Computed values

- cubic NiAl(110) on top of cubic NbO(100): r2SCAN+rVV10 W_sep 3.36 J/m^2, minimum interfacial distance 2.44 Å, contact potential Vc 1.49 eV
- HfVO4 in P2/c, no. 13: r2SCAN+U E_hull 13 meV atom⁻¹, mass density 7.90 g cm⁻³, ΔHf (incl. SOC) -3.166 eV atom⁻¹
- Sr2PdZn in R3m, no. 160: r2SCAN calculated band gap Eg 0.00 eV
- MgCo2Si4O10F2 in P1: r2SCAN+U+rVV10 cell volume per atom 11.7 A^3/atom
- LuTaS4 in C2/c, no. 15, +0.5% [001] uniaxial strain: PBEsol elastic strain energy 0.205 meV atom⁻¹, uniaxial tensile stress (negative in compression) 0.650 GPa
- CaAuF4 in I4/mcm, no. 140, Ca_Au⁰ defect, 24-atom host supercell: MVS (remark: doubtful: the average over energy may be far from the value at the Fermi level itself, and can even change the other way) density of electronic states g(E) within roughly 0.4 eV on either side of the Fermi level 0.334 states/eV per atom
- LiLaSn2 in Cmcm: r2SCAN mass density 6.29 g cm⁻³
- SrAg3Al2 in P6/mmm, no. 191: PBEsol cell volume per atom 20.1 A^3/atom
- NaInS2 in R-3m, no. 166, start: r²SCAN: GW (G0W0@r2SCAN) calculated band gap Eg 3.38 eV [experimental value: band gap = 2.3 eV]
- MgYAl4 in P-3m1, (10-10) surface, 4.8 Å film: HSEsol work function 3.59 eV
- VFe4Co in P4/mmm, no. 123: r2SCAN magnetic moment 1.74 Bohr magnetons per atom
- ordered SrTe0.5S0.5 in R-3m, no. 166, conduction-band electrons: r2SCAN with spin–orbit coupling Seebeck coefficient (1e+18 cm⁻³ doping, 900 K) -635 μV K⁻¹, Seebeck coefficient (1e+19 cm⁻³ doping, 900 K) -437 μV K⁻¹, Seebeck coefficient (1e+20 cm⁻³ doping, 900 K) -244 μV K⁻¹, Seebeck coefficient (1e+21 cm⁻³ doping, 900 K) -88 μV K⁻¹